Simulation summary

r²SCAN+rVV10 gives RaPH (R3m) a per-axis rms displacement of Ra atoms from equilibrium at 298 K of 0.117 Å, a per-axis rms displacement of P atoms from equilibrium at 298 K of 0.125 Å and a per-axis rms displacement of H atoms from equilibrium at 298 K of 0.204 Å.
r²SCAN+D3(BJ) gives the (1 0 0) surface plane of AlVO3 (No. 11) (film 4.9 angstroms in thickness) (remark: not the ground state) an E_vac − E_CBM of 3.99 eV.